Task: estimate the DFT (r2SCAN) result for the (110) surface of SrCoRuO5 (C2/c).
Answer: γ_surf 0.9 J m⁻²

Task: estimate the DFT (r2SCAN) result for the (10-13) surface of Mn3Al10 (P63/mmc).
Answer: γ_surf 1.5 J m⁻²

Task: estimate the hybrid DFT (HSE06) result for the (11-20) surface of NiF3 (R-3) (7.2 Å film) (remark: doubtful: it includes the strain energy of another functional's geometry).
Answer: γ_surf 0.3 J m⁻²

Task: estimate the DFT (r2SCAN) result for the (001) surface of Y4N2Te2Se (C2/m) (ending in Te over Y).
Answer: γ_surf 0.4 J m⁻²

Q: What does DFT (r2SCAN) give for Ga2Ti6O(110) (#225) (top layer 2 Ti, then Ti2Ga2O)?
A: The γ_surf is 2.2 J m⁻².

Q: What does DFT (PBEsol) give for GaCuU(11-20) (#194) (6.9 Å thick)?
A: The γ_surf is 1.6 J m⁻².

Q: What does r2SCAN+rVV10 give for C7H8CuIN2O(001) (#2) (top layer H, then H (out of CH), half a plane of C, C (out of CH), 2 H, C and H)?
A: The γ_surf is 0.1 J m⁻².

Task: estimate the DFT (r2SCAN) result for Be6OsFe8Si9(100) (#65) (spin polarization neglected).
Answer: γ_surf 2.0 J m⁻²

Task: estimate the r2SCAN+rVV10 result for the (301) surface of Hg2SiS4 (I-42m).
Answer: γ_surf 0.3 J m⁻²

Q: What does DFT (r2SCAN) give for Cd2RhTh(112) (#63)?
A: The γ_surf is 1.1 J m⁻².

Task: estimate the DFT (r2SCAN) result for Re2CuLaO6(0001) (#155) (remark: may be polar).
Answer: γ_surf 1.1 J m⁻²

Q: What does DFT (r2SCAN) give for the (111) surface of Zr3PbC (Pm-3m)?
A: The γ_surf is 1.6 J m⁻².

Task: estimate the DFT-LDA result for the (11-20) surface of BaIrRhCu (R3m) (8.7 Å film) (remark: doubtful: it includes the strain energy of another functional's geometry).
Answer: γ_surf 1.8 J m⁻²

Task: estimate the AM05 result for TiAl2SrO6(100) (#15) (7.8 Å thick) (remark: doubtful: it includes the strain energy of another functional's geometry).
Answer: γ_surf 0.6 J m⁻²

Task: estimate the r2SCAN+U result for MnSe2O5(110) (#15) (top layer Se, then O).
Answer: γ_surf 0.3 J m⁻²

Q: What does r2SCAN+rVV10 give for InBa3O(110) (#221) (top layer half a plane of Ba, then BaInO)?
A: The γ_surf is 0.6 J m⁻².